Compound  Space group  Functional  Remark  Heat of formation [eV atom⁻¹]  experimental value
rhombohedral Cl₂Hf₂NO  R3m, No. 160  r²SCAN  -  -2.37  -
monoclinic InTaTi₄  C2/m, No. 12  r²SCAN  -  -0.08  -
Nb4Al2BC  P312  r²SCAN  -  -0.58  -
monoclinic As₆CoFe  C2/m, No. 12  r²SCAN  -  -0.18  -
tetragonal CdGaInTe₄  I4̄, No. 82  r²SCAN  -  -0.49  -
rhombohedral BiCl₃  R3̄c, No. 167  r²SCAN  -  -1.14  BiCl3 (phase not stated): formation enthalpy -379 kJ/mol, or -0.982 eV/atom (298 K)
tetragonal CdI₆Tl₄  P4/mnc, No. 128  rVV10  -  -0.64  -
monoclinic B₂BeCaO₅  C2, No. 5  r²SCAN  -  -2.86  -
tetragonal CaPt₂Zr₂  I4/mmm, No. 139  PET-OMAD-S (machine-learned potential)  -  -0.80  -
tetragonal ordered In₀.₅Ga₀.₅As  I4̄2d, No. 122  GGA-PBEsol  -  -0.25  -
HfTiZr2Te8  C2  rev-vdW-DF2  -  -0.82  -
rhombohedral CuInTe₂  R3m, No. 160  DFT-LDA  doubtful: it includes the strain energy of another functional's geometry  -0.16  CuInTe2 (I-42d): formation enthalpy -0.2775 eV/atom
monoclinic CsMnS₄Sr  P2₁/m, No. 11  r2SCAN+rVV10  -  -1.33  -
BaNi2SbAs  I4mm  r²SCAN  -  -0.65  -
trigonal Mn₃O₈Re  P3̄m1, No. 164  r²SCAN  -  -1.91  -
monoclinic As₂FeO₇Zn  P2₁/c, No. 14  r2SCAN+U  -  -1.54  -